{"compound": "Imm2 Cu2GeTe3(010) on Cm InGa3N4(010) [wurtzite (11-20)]", "method": "r2SCAN+rVV10", "minimum interfacial distance [Å]": 1.92, "dipole-induced potential shift at the interface [eV]": 0.12}
{"compound": "L12 HfIr3 (110) on a rhombohedral NaScO2 (10-14) substrate, fit 2", "method": "r2SCAN+rVV10", "minimum interfacial distance [Å]": 2.17, "dipole-induced potential shift at the interface [eV]": 2.15}